Calculated properties

Task: estimate the r2SCAN+rVV10 result for Si:H glass (38 at.% H, mass density 1.868 g cm⁻³) (remark: a learned potential made the glass).
Answer: pressure P 1.2 GPa